{"formula": "AgCuTl2Cl6", "sg": "I4/mmm, #139", "case": "Tl_Cl (q = 0) (site 2 of 2), 30-atom cell, chemical potentials of the pure elements", "xc": "rMS-RPBEl", "remark": "doubtful: it includes the strain energy of another functional's geometry", "formation energy [eV]": -0.04}
{"formula": "ZrMoSi", "sg": "Pnma, #62", "case": "biaxial ε∥ = -0.75%, (001) plane", "xc": "vdW-DF3-opt1", "density of states within about 0.4 eV of the Fermi level [states/eV per atom]": 0.483}
{"formula": "YFe2Si2", "sg": "I4/mmm", "xc": "r2SCAN", "states at the Fermi level [per eV per atom]": 0.27}
{"formula": "FrAg2CuSe2", "sg": "C2/m, #12", "xc": "r2SCAN+rVV10", "hole mass (at 7° from the normal to the bc plane) [m_e]": 0.40, "hole mass (along b) [m_e]": 1.1, "hole mass (at 7° from c) [m_e]": 1.4}
{"formula": "Nb4MoGe3", "sg": "I4/mcm", "xc": "SevenNet-0 (machine-learned potential)", "remark": "without LO-TO splitting", "highest zone-center phonon frequency [cm-1]": 266}
{"formula": "C49-TiSi2(010)//Si0.5Ge0.5(001) interface, Al on Ge/Si site", "case": "areal density 1.62 × 10¹⁴ cm⁻²", "xc": "r2SCAN", "remark": "a nearly equal site gives another shift; the Fermi level reaches a band edge; an idealized interface; this method failed its lab check", "shift of the electron barrier (doped less clean) [eV]": 0.22}
{"formula": "NbTaV", "sg": "Imma, #74", "case": "under +3% shear between [100] and [001]", "xc": "HSE06", "density of states within about 0.2 eV of the Fermi level [states/eV per atom]": 0.876, "energy relative to the unstrained cell [meV/atom]": 1.866, "shear stress [GPa]": 1.275}
{"formula": "CaAu2Cd5", "sg": "Immm", "case": "(103) surface", "xc": "PBEsol", "work function [eV]": 3.94}
{"formula": "Mo(110) deposited on rock salt-type TaN(110)", "xc": "r2SCAN+rVV10", "spacing [Å]": 1.99}
{"formula": "GaAl2BSb4", "sg": "Pmm2, #25", "xc": "r2SCAN", "remark": "without LO-TO splitting", "highest zone-center phonon frequency [cm-1]": 511}
{"formula": "MgPdPt3", "sg": "P2_1/m, #11", "xc": "r2SCAN", "nearest neighbours (Pt–Pt) [Å]": 2.73, "nearest neighbours (Mg–Pd) [Å]": 2.74, "nearest neighbours (Mg–Pt) [Å]": 2.74}
{"formula": "beta-GaAlO3", "xc": "r2SCAN", "strongest Raman line [cm-1]": 801, "strongest Raman line percent of area": 41, "strongest Raman line efficiency [×10⁻⁹ per cm per sr]": 54, "total Raman efficiency [×10⁻⁹ per cm per sr]": 130, "mean electronic permittivity": 3.34}
{"formula": "Y7Te2", "sg": "Pnma", "xc": "r2SCAN+rVV10", "mean Bader basin volume (Y) [Å³]": 28.5, "mean Bader basin volume (Te) [Å³]": 38.9}
{"formula": "Ba2CaBiO6", "sg": "Fm-3m, #225", "xc": "r2SCAN", "sizes of spin moments (with spin-orbit coupling, O) [μB]": 0.17, "net spin moment (with spin-orbit coupling) [μB per formula unit]": 1.00}
{"formula": "In2SiSeS2", "sg": "P-1, #2", "xc": "r2SCAN+rVV10", "bulk over shear modulus": 2.04, "longitudinal sound speed [km/s]": 2.74, "transverse sound speed [km/s]": 1.49, "mean sound speed [km/s]": 1.67, "Debye temperature [K]": 168, "minimum lattice thermal conductivity [W/(m K)]": 0.36}
{"formula": "LaCrH6", "sg": "R-3m, #166", "xc": "optB86b-vdW", "remark": "not the ground state", "volume [Å³/atom]": 9.3}
{"formula": "BaCdOPo", "sg": "P6_3mc, #186", "case": "biaxial ε∥ = +0.75%, (10-10) plane", "xc": "r2SCAN+D3(BJ)-ATM", "remark": "doubtful", "mean electronic relative permittivity": 6.432, "long-wavelength refractive index (mean over directions)": 2.536}
{"formula": "TiRuO4", "sg": "Cmmm, #65", "xc": "r2SCAN", "formation energy [eV/atom]": -2.20}
{"formula": "rocksalt aluminum nitride", "case": "Al_N", "xc": "r2SCAN with HSE06 band edges", "remark": "further charges may be stable", "transition level above valence band (-1/-2) [eV]": 4.10, "transition level below conduction band (-1/-2) [eV]": 1.96}
{"formula": "BaCuS3", "sg": "P2_1, #4", "xc": "r2SCAN+rVV10", "shear modulus [GPa]": 15.4, "Young's modulus [GPa]": 41.7, "Poisson ratio": 0.35, "density [g/cm³]": 4.11, "hydrostatic bulk modulus [GPa]": 47.1, "universal anisotropy index": 0.74}
{"formula": "bixbyite scandia", "case": "Ta_i", "xc": "r2SCAN with HSE06 band edges", "transition level above valence band (+2/+1) [eV]": 3.76, "transition level below conduction band (+2/+1) [eV]": 1.93, "transition level above valence band (+1/0) [eV]": 4.13, "transition level below conduction band (+1/0) [eV]": 1.57, "transition level above valence band (0/-1) [eV]": 4.92, "transition level below conduction band (0/-1) [eV]": 0.78}
{"formula": "Mg2Mo4NiRh5", "sg": "I4/mmm, #139", "case": "biaxial ε∥ = +2%, (001) plane", "xc": "PET-OMat-S (machine-learned potential)", "volume [Å³/atom]": 14.9}
{"formula": "Hg3CrO2F6", "sg": "C2/m, #12", "xc": "r2SCAN+U+rVV10", "nearest neighbours (Cr–F) [Å]": 1.81, "nearest neighbours (Hg–O) [Å]": 2.02}
{"formula": "Sr10Mg5W4MoO30", "sg": "P-1, #2", "xc": "r2SCAN", "energy above hull [meV/atom]": 0.0, "cohesive energy [eV/atom]": 5.98, "density [g/cm³]": 6.21, "formation energy with spin-orbit coupling [eV/atom]": -2.990}